{"formula": "2H-WSe2", "case": "under biaxial strain of +4.5% in the (0001) plane", "xc": "r2SCAN+rVV10", "energy relative to the unstrained cell [meV/atom]": 57.73, "mean in-plane stress, positive in tension [GPa]": 9.308}
{"formula": "Pt3Ag5 intermetallic", "sg": "Cmmm", "case": "+6.75% [100]/[010] shear strain", "xc": "PET-MAD-S 1.6 (machine-learned potential)", "energy relative to the unstrained cell [meV/atom]": 14.05, "shear stress [GPa]": 4.218}
{"formula": "CoNiIn12 intermetallic", "sg": "I4/mmm", "case": "(110) in-plane biaxial strain of +1.5%, no out-of-plane cell relaxation", "xc": "r2SCAN", "remark": "doubtful", "energy relative to the unstrained cell [meV/atom]": 3.963}
{"formula": "ordered Cs0.25Rb0.5K0.25H", "sg": "P4/mmm", "case": "under biaxial strain of -4.5% in the (001) plane", "xc": "PBEsol", "energy relative to the unstrained cell [meV/atom]": 12.23, "mean in-plane stress, positive in tension [GPa]": -1.830}